First-principles data

Crystal & Space group & Functional & Result \\
\hline
C18H18N8NiO2 & P-1 & r²SCAN+rVV10 & density-of-states mass of conduction electrons 8.0 m_e; effective density of states in the conduction band at 300 K 5.6e+20 cm^-3; energy offset of the next same-spin conduction band 0.00 eV; energy separation to the opposite-spin conduction band minimum 0.02 eV; hole eff. mass 22 m_e; valence band DOS mass 8.4 m_e \\
rhombohedral LiSc₂SbO₆ & R3, #146 & r²SCAN & density-of-states mass of conduction electrons 0.79 m_e; effective density of states in the conduction band at 300 K 1.8e+19 cm^-3; CB1–CB2 separation 1.26 eV; hole eff. mass 9.3 m_e; valence band DOS mass 23 m_e; VB effective density of states at 300 K 2.7e+21 cm^-3 \\
triclinic C₂₀H₁₈N₈NiS₄ & P1̄, #2 & r²SCAN+rVV10 & density-of-states mass of conduction electrons 9.0 m_e; effective density of states in the conduction band at 300 K 6.8e+20 cm^-3; CB1–CB2 separation 0.10 eV; hole eff. mass 10 m_e; valence band DOS mass 11 m_e; VB effective density of states at 300 K 9.8e+20 cm^-3 \\
triclinic BaAuF₆ & P1̄, #2 & r²SCAN & density-of-states mass of conduction electrons 20 m_e; effective density of states in the conduction band at 300 K 2.2e+21 cm^-3; energy offset of the next same-spin conduction band 0.02 eV; hole eff. mass 33 m_e; valence band DOS mass 23 m_e; VB effective density of states at 300 K 2.7e+21 cm^-3 \\
Ba2UZrO6 & C2/m & r²SCAN+U & density-of-states mass of conduction electrons 4.6 m_e; effective density of states in the conduction band at 300 K 2.5e+20 cm^-3; energy offset of the next same-spin conduction band 0.00 eV; hole eff. mass 8.0 m_e; valence band DOS mass 6.8 m_e; VB effective density of states at 300 K 4.4e+20 cm^-3 \\
K2UO3S & Immm & r²SCAN & density-of-states mass of conduction electrons 28 m_e; effective density of states in the conduction band at 300 K 3.8e+21 cm^-3; CB1–CB2 separation 0.02 eV; hole eff. mass 4.9 m_e; valence band DOS mass 11 m_e; VB effective density of states at 300 K 9e+20 cm^-3 \\
BaEr2CoO5 & Immm & r²SCAN+U & density-of-states mass of conduction electrons 0.75 m_e; effective density of states in the conduction band at 300 K 1.6e+19 cm^-3; energy offset of the next same-spin conduction band 0.56 eV; hole eff. mass 4.4 m_e; valence band DOS mass 8.5 m_e; VB effective density of states at 300 K 6.2e+20 cm^-3 \\
monoclinic Cr₂VSe₄ & C2/m, #12 & r²SCAN & density-of-states mass of conduction electrons 3.4 m_e; effective density of states in the conduction band at 300 K 1.6e+20 cm^-3; energy offset of the next same-spin conduction band 0.06 eV; hole eff. mass 1.1 m_e; valence band DOS mass 1.2 m_e; VB effective density of states at 300 K 3.2e+19 cm^-3 \\
Ba2LaNbO6 & I4/m & r²SCAN & density-of-states mass of conduction electrons 2.0 m_e; effective density of states in the conduction band at 300 K 7.1e+19 cm^-3; CB1–CB2 separation 0.48 eV; hole eff. mass 2.5 m_e; valence band DOS mass 6.0 m_e; VB effective density of states at 300 K 3.7e+20 cm^-3 \\
orthorhombic KNd(CO₃)₂ & Pmn2₁, #31 & r²SCAN & density-of-states mass of conduction electrons 2.3 m_e; effective density of states in the conduction band at 300 K 8.6e+19 cm^-3; CB1–CB2 separation 0.05 eV; hole eff. mass 5.3 m_e; valence band DOS mass 11 m_e; VB effective density of states at 300 K 9.5e+20 cm^-3 \\
Tl3Y2ScS6 & C2/m & r²SCAN+rVV10 & density-of-states mass of conduction electrons 1.6 m_e; effective density of states in the conduction band at 300 K 5e+19 cm^-3; CB1–CB2 separation 0.12 eV; hole eff. mass 0.36 m_e; valence band DOS mass 0.41 m_e; VB effective density of states at 300 K 6.7e+18 cm^-3 \\
C17H17BrO5 & P21 & r²SCAN+rVV10 & density-of-states mass of conduction electrons 4.4 m_e; effective density of states in the conduction band at 300 K 2.3e+20 cm^-3; CB1–CB2 separation 0.00 eV; hole eff. mass 34 m_e; valence band DOS mass 18 m_e; VB effective density of states at 300 K 1.9e+21 cm^-3 \\